DFT results

Compound; Symmetry; Case; Theory; Result
Pmmn Cu3Sn(100) on P-62m Pd2Si(11-21); -; -; r2SCAN+rVV10; "interfacial work of separation 2.68 J/m2; smallest cross-interface atomic separation 2.34 Å; contact potential difference Φ(film) − Φ(substrate) -0.36 eV"
CuInAt₄; I-4, no. 82; -; r2SCAN+SOC; "energy separation of the spin-split valence bands 3 meV; spin-splitting parameter α of the valence band 0.20 eV Å; conduction-electron spin splitting 50 meV; conduction-band spin-splitting constant α 1.4 eV Å"
Gd₃In; Pm-3m, no. 221; -; DFT-r2SCAN; "lightness (L*) 78; redness (a*) 1; b* (CIELAB color) 7; colour coordinate C* (CIELAB) 7"
cotunnite-type calcium dihydride; -; (1 0 2) face; r2SCAN+rVV10; surface energy γ 0.70 J/m2
IrAl₂; Immm, no. 71; -; DFT (LDA); lowest optical-branch frequency at the BZ center (negative for an imaginary mode) 174.8 1/cm
Mg₂ZnTe₃; Cc, no. 9; Mgᵢ center; r2SCAN+rVV10 with HSE06 band edges; "number of unpaired electrons per defect of charge +2 0.00; number of unpaired electrons per defect of charge +1 1; number of unpaired electrons per defect of charge 0 0.00"
ZrNb₃Cr₂Mn₆; Cm, no. 8; double counting: fixed, bands: r2scan, kelvin: 600; r2SCAN+DMFT at 600 K with a fixed double counting; magnetic-ion PDOS normalized to the total DOS at the poorer DMFT gap edge (0 when the gap is absent or determined by a wide band) 0.00 %
In₂Al₅As₄P₃; R3m, no. 160; -; PBE0+SOC; calculated direct band gap 2.471 eV